Sr4PbTe5 in I4/mmm
functional: r2SCAN+rVV10
bulk over shear modulus: 1.65
longitudinal sound speed: 3.56 km/s
transverse sound speed: 2.06 km/s
mean sound speed: 2.29 km/s
Debye temperature: 205 K
minimum lattice thermal conductivity: 0.39 W/(m K)

UWN$_{4}$ in P4/mmm, (001) in-plane biaxial strain of +1%
functional: DFT (r2SCAN)
remark: without LO-TO splitting
highest zone-center phonon frequency: 743 cm-1

Ag$_{2}$BeGeS$_{4}$ in I$\bar{4}$, $\mathrm{Ge_{S}}$
functional: hybrid DFT (HSE06)
transition level above valence band (+2/+1): 0.21 eV
transition level below conduction band (+2/+1): 2.45 eV
transition level above valence band (+1/0): 0.88 eV
transition level below conduction band (+1/0): 1.78 eV
transition level above valence band (0/-1): 1.69 eV
transition level below conduction band (0/-1): 0.97 eV

In3(PO4)2 in I-43d
functional: DFT (r2SCAN)
vibrational free energy (50 K): 79 meV/atom
vibrational free energy (100 K): 77 meV/atom
vibrational free energy (200 K): 64 meV/atom
vibrational free energy (298 K): 45 meV/atom
vibrational free energy (600 K): -47 meV/atom
vibrational free energy (1000 K): -221 meV/atom

β-Ta$_{2}$N(10$\bar{1}$0) on a SiC(110) [F$\bar{4}$3m] substrate
functional: r2SCAN+rVV10
shortest distance across: 1.89 Å
interface dipole: -1.10 eV

SrSnO$_{3}$ in Imma, $\mathrm{Sn_{Sr}}$
functional: r2SCAN with HSE06 band edges
remark: further charges may be stable; The perfect crystal gains by a distortion that a defect or a carrier set off in another calculation, so it is probably unstable at 0 K, and these numbers are for the undistorted form
zero phonon line (hole capture at charge 0): 2.19 eV
relaxation energy (hole capture at charge 0): 1.07 eV
mean phonon energy (hole capture at charge 0): 44 meV
lower bound on the Huang Rhys factor (hole capture at charge 0): 24.4
classical barrier to nonradiative capture (hole capture at charge 0): 0.30 eV
emission peak if radiative (hole capture at charge 0): 1.13 eV

Cs$_{4}$CeNp$_{3}$Se$_{8}$ in R$\bar{3}$m
functional: r2SCAN+rVV10
energy above hull: 0.0 meV/atom
cohesive energy: 4.60 eV/atom
density: 6.11 g/cm³

Pd$_{2}$Au$_{2}$In in C2/m
functional: DFT (r2SCAN)
unscreened plasma energy of free electrons: 6.99 eV
least unscreened plasma energy over polarisations: 6.78 eV
plasmonic quality −ε1/ε2 at 633 nm: 0.53
sunlight absorbed by an opaque piece: 31 %
daylight through a 10 nm film: 36 %
width of hyperbolic range: 0.00 eV

Er2Zn17 in R-3m
functional: DFT (r2SCAN)
reflectance (450 nm): 66 %
reflectance (550 nm): 59 %
reflectance (633 nm): 59 %
reflectance (650 nm): 60 %

O interstitial at the NiSi/Si interface with NiSi(100) ∥ Si(111), areal density 1.3 × 10¹⁴ cm⁻²
functional: DFT (r2SCAN)
remark: another sort of site lies lower; the contact is strongly strained; an idealized interface; this method failed its lab check
energy relative to the main interface site (as an interstitial, in the interior of Si): 0.37 eV
energy relative to the main interface site (as an interstitial, in the interface): 0.00 eV
energy relative to the main interface site (in place of Ni, in the interior of NiSi): 2.04 eV
energy relative to the main interface site (as an interstitial, in the interior of NiSi): 2.69 eV

face-centered cubic Pt
functional: LAK
density of states within about 0.2 eV of the Fermi level: 1.873 states/eV per atom
mean Fermi velocity: 3.999 10⁵ m/s

CeCu2Si2 in I4/mmm
functional: DFT (r2SCAN)
permittivity at 633 nm (ε1): 2.5
permittivity at 633 nm (ε2): 22

Ca$_{3}$Ga$_{2}$N$_{4}$ in C2/m, temp. 300 K
functional: DFT (r2SCAN)
frequency below which heat is carried in 100 nm grains (50%): 109 cm-1
frequency below which heat is carried in 100 nm grains (90%): 271 cm-1

CuGa$_{3}$P$_{2}$Se$_{2}$ in P$\bar{4}$m2
functional: DFT (r2SCAN)
field gradient Vzz (Cu): -1.99 ×10²¹ V/m²
field gradient's asymmetry (Cu): 0.00
quadrupole coupling size (Cu): 10.6 MHz
highest NQR line (Cu): 5.29 MHz
field gradient Vzz (P): -0.167 ×10²¹ V/m²
field gradient's asymmetry (P): 0.76

InTaCl$_{6}$ in R$\bar{3}$m
functional: r2SCAN+rVV10
mean Bader basin volume (In): 29.8 Å³
mean Bader basin volume (Ta): 10.7 Å³
mean Bader basin volume (Cl): 29.2 Å³

BaSi in Cmcm
functional: r2SCAN with spin–orbit coupling
remark: The undoped crystal's own electrons and holes change the coefficient by 10 μV/K or more up to 10²⁰ per cm³ at 300 K, up to 10²⁰ at 600 K and up to 10²¹ at 900 K, and the second set's often at heavier doping and lower temperature too. Those values, of which some even have their sign reversed, hang on the overlap, and on giving electrons and holes the same relaxation time. r2SCAN can close a real gap. HSE06 gives these bands no gap
undoped Seebeck coefficient (300 K): -3 μV/K
undoped Seebeck coefficient (600 K): -3 μV/K
undoped Seebeck coefficient (900 K): -7 μV/K